First-principles data

We ran r2SCAN on Ti2GaC MAX phase and found that its density is 5.41 g/cm³, its energy above competing phases is -18 meV/atom, its cohesive energy is 5.81 eV/atom and its states at Fermi level is 0.31 per eV per atom.

We ran r2SCAN+U on Cs5Na4Ce3F18 (Cm) and found that its density is 4.35 g/cm³ and its energy above competing phases is 39 meV/atom.

We ran PBE on La2CoGe3 (P6/mmm) and found that its density is 6.87 g/cm³, its energy above competing phases is 21 meV/atom, its cohesive energy is 4.83 eV/atom and its states at Fermi level is 0.67 per eV per atom.

When ZnCr2TcO6 (R3) is calculated with r2SCAN+U, the density is 5.89 g/cm³ and the energy above competing phases is 93 meV/atom.

We ran vdW-DF3-opt2 on As4XeKrO6 (P1) and found that its density is 3.70 g/cm³.

We ran PBEsol on (H3O)MgF3 (R3) and found that its density is 2.59 g/cm³.

We ran r2SCAN on La2MgNi2 (P4/mbm) and found that its density is 6.15 g/cm³, its energy above competing phases is -6 meV/atom, its cohesive energy is 4.02 eV/atom and its states at Fermi level is 0.70 per eV per atom.

We ran r2SCAN on LiCrGe2O6 (C2/c) and found that its density is 4.73 g/cm³, its energy above competing phases is 30 meV/atom and its cohesive energy is 5.04 eV/atom.